Calculated properties

Task: estimate the r²SCANh result for BiNb3O10 (P-1).
Answer: magnetic moment per formula unit 0.00 μB

Task: estimate the PBEsol result for Fe2Pt3Pd7 (C2/m) (remark: another spin order may be lower).
Answer: magnetic moment per formula unit 9.15 μB